Calculated properties

With GGA-PBEsol, we obtain for triclinic Fe₂Co₅PtNi₄ [P1̄] (remark: another spin order may be lower) a total magnetic moment of 16.16 μB per formula unit.